La$_{3}$Au$_{3}$Bi$_{4}$ (#220) by DFT-r2SCAN => calculated band-gap energy 0.6 eV
Ca$_{3}$FeScSi$_{3}$O$_{12}$ (#206) by r²SCAN+U => calculated band-gap energy 3.0 eV
InP, (110) biaxial strain, ε = -2.25% by DFT-HSE06 => calculated band-gap energy 1.4 eV [experiment: unstrained InP (F-43m): band gap = 1.42 eV]
GeSi2O6 (C2/c) by DFT-HSE06 => calculated band-gap energy 6.6 eV